DFT (r2SCAN) gives Ba2Mg6ZnGa in R-3m a quadrupole coupling size (Mg) of 7.99 MHz, a highest NQR line (Mg) of 2.36 MHz, a field gradient Vzz (Zn) of 0.19 ×10²¹ V/m², a field gradient's asymmetry (Zn) of 0.00, a quadrupole coupling size (Zn) of 0.573 MHz and a highest NQR line (Zn) of 0.172 MHz.
DFT (r2SCAN) predicts that Nd3CuSnS7 in P6_3 has a largest Pockels coefficient of 1.97 pm/V, a largest n3r of 35.2 pm/V and a largest n3r over the permittivity along the field of 2.28 pm/V.
DFT (r2SCAN) predicts that V7Al in Cmmm has a volume of 13.5 Å³/atom.
r²SCAN+rVV10 gives KYTeSe in R3m an electron effective mass of 0.53 m_e.
DFT (r2SCAN) predicts that Sr3Ca2Al5Sn in P-6m2 has a formation energy of -0.39 eV/atom.
AM05 gives AlGeS2 in R-3m (with the lattice vectors of AlSnS2) (remark: doubtful: the average over energy may be far from the value at the Fermi level itself, and can even change the other way) a density of states within about 0.2 eV of the Fermi level of 0.370 states/eV per atom.
r²SCAN+U predicts that the O 1s XPS peak of alpha-Sr2VO4 in I4/mmm has a binding energy from the valence band top of 529.26 eV.
optB88-vdW predicts that Mg2Pb5S7 in C2/m has a calculated widest gap near the Fermi level of 0.283 eV and a calculated gap between filled and empty levels of 0.283 eV.
DFT (r2SCAN) gives YAlO3 in R-3c a calculated band gap of 5.66 eV.
r²SCAN + SOC gives holes in β-BaZn2As2 in I4/mmm (remark: The undoped crystal's own electrons and holes change the coefficient by 10 μV/K or more up to 10¹⁹ per cm³ at 300 K, up to 10²⁰ at 600 K and up to 10²⁰ at 900 K, and the second set's often at heavier doping and lower temperature too. Those values, of which some even have their sign reversed, hang on the overlap, and on giving electrons and holes the same relaxation time. r2SCAN can close a real gap. HSE06 gives these bands a gap of 0.27 eV) a highest power factor over relaxation time (300 K) of 6.1 ×10¹⁰ W/(m K² s), a highest power factor over relaxation time (600 K) of 26 ×10¹⁰ W/(m K² s) and a highest power factor over relaxation time (900 K) of 54 ×10¹⁰ W/(m K² s).
r²SCAN+D3(BJ) predicts that Sn2S3Se in C2/m has a lattice constant a of 16.15 Å, a lattice constant b of 3.703 Å, a lattice constant c of 12.45 Å, a density of 4.721 g/cm³, a mean distance to the nearest neighbour of 2.581 Å and a β of the conventional cell of 128.8 °.
RPBE predicts that B2 ScZn(110) in Pm-3m has an adsorption energy of H by RPBE of -0.74 eV, an adsorption energy of S by RPBE of -2.71 eV and an adsorption energy of H less that of S by RPBE of 1.96 eV.
DFT (r2SCAN) predicts that V5W2Mo5 in C2/m has an interband ε2 (0.5 eV) of 108, an interband ε2 (0.75 eV) of 57, an interband ε2 (1 eV) of 42, an interband ε2 (1.25 eV) of 38, an interband ε2 (1.5 eV) of 33 and an interband ε2 (2 eV) of 27.
DFT (r2SCAN) gives Ca2ScO3 in Immm a density of 3.79 g/cm³, an energy above competing phases of 92 meV/atom, a cohesive energy of 5.92 eV/atom and a states at Fermi level of 0.28 per eV per atom.
DFT (r2SCAN) gives Hf2WAl in P4/mmm an interband ε2 (3 eV) of 25 and an interband ε2 (5 eV) of 12.
r²SCAN+U predicts that NaCu3F7 in C2/c has a density of 4.42 g/cm³ and an energy above competing phases of 5 meV/atom.